HfNa₂S₃ (C2/c)
functional: HSE06
unit cell volume (Z = 8): 1003 Å³
volume per atom: 20.90 Å³

CaMgO₂ (Pmmn)
functional: PBEsol
unit cell volume: 92.18 Å³
number of formula units Z: 2

Fr2UO2S2 (C2/m)
functional: r2SCAN+rVV10
unit cell volume (Z = 2): 394.0 Å³

Rh₅FeSc₂B₂ (P4/mbm)
functional: r2SCAN
unit cell volume: 261.8 Å³
number of atoms in the cell: 20

ScBC (P-6m2)
functional: PBEsol
unit cell volume: 26.22 Å³
number of atoms in the cell: 3

InAu₂ (I4/mcm)
functional: PBEsol
unit cell volume: 244.3 Å³
number of atoms in the cell: 12

ZnGeN₂ (P2₁/c)
functional: PET-MAD-S 1.6 (machine-learned potential)
unit cell volume (16 atoms): 191.2 Å³

AcSn4 (Cmmm)
functional: r2SCAN
unit cell volume: 588.8 Å³
number of formula units Z: 4
volume per atom: 29.44 Å³

PbGa₈ (I4/mmm)
functional: PBEsol
unit cell volume: 350.0 Å³
number of formula units Z: 2

NpU₂Rb₂S₆ (C2/m)
functional: r2SCAN+rVV10
unit cell volume: 673.4 Å³
number of formula units Z: 2
volume per atom: 30.61 Å³

Cs2K3NaH4F2 (C2)
functional: BEEF-vdW
unit cell volume: 608.4 Å³
number of formula units Z: 2

BiSCl (P3m1)
functional: PET-MAD-S 1.6+D3(BJ) (machine-learned potential)
unit cell volume: 83.34 Å³
number of formula units Z: 1
volume per atom: 27.78 Å³

β-MgSO₄
functional: r2SCAN
unit cell volume (24 atoms): 272.6 Å³
volume per atom: 11.36 Å³

Zn₂Lu₂O₅ (I4₁/a)
functional: r2SCAN
unit cell volume (Z = 8): 925.9 Å³

CuF2 (P42/mnm)
functional: PBEsol
unit cell volume (6 atoms): 67.15 Å³

Bi₂Ca₂Te₅ (P-3m1)
functional: r2SCAN+rVV10
unit cell volume (9 atoms): 304.7 Å³
volume per atom: 33.85 Å³